Calculated properties

formula; theory; remark; result
amorphous Si67B33 oxynitride with 18% N; r2SCAN+rVV10; a learned potential made the glass; "site-averaged B Born charge 2.11 e; site-averaged N Born charge -1.92 e; site-averaged O Born charge -1.67 e; site-averaged Si Born charge 3.25 e"
amorphous La54Y24Al22 oxynitride with 48% N; r2SCAN+rVV10; a learned potential made the glass; "site-averaged Al Born charge 2.42 e; site-averaged La Born charge 3.95 e; site-averaged N Born charge -3.19 e; site-averaged O Born charge -2.65 e; site-averaged Y Born charge 3.55 e"
amorphous B60Al40 oxide; r2SCAN+rVV10; a learned potential made the glass; "site-averaged Al Born charge 2.79 e; site-averaged B Born charge 2.23 e; site-averaged O Born charge -1.63 e"
non-crystalline (In2O3)0.613(SnO2)0.274(HfO2)0.113; r2SCAN+rVV10; a learned potential made the glass; "site-averaged Hf Born charge 4.87 e; site-averaged In Born charge 3.30 e; site-averaged O Born charge -2.17 e; site-averaged Sn Born charge 3.94 e"
amorphous Si72Y21Al7 oxynitride with 72% N; r2SCAN+rVV10; a learned potential made the glass; "site-averaged Al Born charge 2.73 e; site-averaged N Born charge -2.49 e; site-averaged O Born charge -2.13 e; site-averaged Si Born charge 3.18 e; site-averaged Y Born charge 3.69 e"
non-crystalline (ZnO)0.428(In2O3)0.189(ZrO2)0.314(Ga2O3)0.069; r2SCAN+rVV10; a learned potential made the glass; "site-averaged Ga Born charge 2.98 e; site-averaged In Born charge 3.30 e; site-averaged O Born charge -2.26 e; site-averaged Zn Born charge 2.14 e; site-averaged Zr Born charge 4.98 e"
non-crystalline (In2O3)0.298(Ga2O3)0.229(ZnO)0.29(SnO2)0.183; r2SCAN+rVV10; a learned potential made the glass; "site-averaged Ga Born charge 2.95 e; site-averaged In Born charge 3.26 e; site-averaged O Born charge -2.08 e; site-averaged Sn Born charge 3.96 e; site-averaged Zn Born charge 2.18 e"
non-crystalline Al0.79Hf0.21O0.7N0.6; r2SCAN+rVV10; a learned potential made the glass; "site-averaged Al Born charge 2.72 e; site-averaged Hf Born charge 4.40 e; site-averaged N Born charge -2.56 e; site-averaged O Born charge -2.20 e"